ZrFeZn2 [Cmcm]; r2SCAN; EFG tensor eigenvalue Vzz for Zn: 3.18 ×10²¹ V/m²; EFG asymmetry parameter η at the Zn site: 0.19; Zn quadrupolar coupling constant CQ (absolute value): 9.38 MHz; highest zero-field quadrupole resonance frequency of the Zn nuclei: 2.79 MHz
LaAg3Au [P2_1/m]; r2SCAN; elastic constant C44: 16.2 GPa; elastic constant C55: 29.1 GPa; elastic constant C66: 22.1 GPa; elastic constant C15: 4.6 GPa; elastic constant C25: 6.1 GPa; elastic constant C35: -11.9 GPa
(0001) CaIn2P2 surface [P6_3/mmc], In-terminated, with P beneath, from the bulk band edges; HSE06; VBM depth below vacuum: 4.45 eV
(001) Sr3Rh8B6 surface [Fmmm], terminated by half a layer of Rh, with Sr beneath; r2SCAN; γ_surf: 1.88 J m-2
monoclinic HfO2 [P21/c], Si on Hf's site next to a vacancy of Hf; HSE06 (remark: Si_Hf–v_Hf(-4) may not be converged; Si_Hf–v_Hf can rearrange into a lower defect); (−3/−4) transition level above the valence band: 1.78 eV; (−3/−4) transition level below the conduction band: 3.90 eV
Ti2Si3 [Fmmm]; r2SCAN; σ_abs/V for a small spherical nanoparticle in water at λ = 400–700 nm: 12 μm²/μm³; σ_abs/V for a small spherical nanoparticle in water at λ = 700–1350 nm: 4.7 μm²/μm³
Nd(SO4)(OH) [P2_1/c], N-on-O substitution (N_O), site 4e at 0.2 0.07 0.95; r2SCAN with HSE06 band edges (remark: 4f levels left out); (+3/+2) triple donor level below the conduction band: 6.72 eV; (+2/+1) double donor level above the valence band: 1.78 eV; (+2/+1) double donor level below the conduction band: 5.60 eV; (+1/0) donor level above the valence band: 1.85 eV; donor ionization energy (+1/0): 5.54 eV
La2AgGaS5 [Cmc2_1]; r2SCAN; energy above the hull (EAH): 42 meV per atom; cohesive energy Ec: 4.79 eV atom⁻¹; density ρ: 5.11 g/cm³
MnCoRhAl [F-43m]; r2SCAN+SOC; orbital moment μL of Co with magnetisation parallel to [1 −1 1]: 0.040 μB; orbital moment μL of Al with magnetisation parallel to [1 −1 1]: -0.002 μB; orbital moment μL of Co with magnetisation parallel to [110]: 0.037 μB
Mg2ZnBN3 [P63/mmc]; r2SCAN; atomic volume: 12.1 Å³/atom
Ca5Bi3F [I4/mcm], Li-on-Ca substitution (Li_Ca), site 16l at 0.15 0.65 0.14; HSE06; acceptor ionization energy (0/−1): 0.00 eV; (0/−1) acceptor level below the conduction band: 0.42 eV
LaPt2Ge2 [I4/mmm]; PBEsol; wavenumber of the lowest-lying optical phonon at the Brillouin zone centre (negative if imaginary): -55.38 cm-1